When GaB3H3 [Fm-3m] is calculated with the learned potential PET-MAD, at its own relaxed structure and not DFT's, the MLIP-relaxed volume is 10.72 A^3/atom, the MLIP formation energy is 0.092 eV atom⁻¹ and the ΔE above competing phases (ML potential) is 220 meV/atom.
We ran HSE on ThLaN2Br [P3m1] and found that its calculated E_g is 2.52 eV.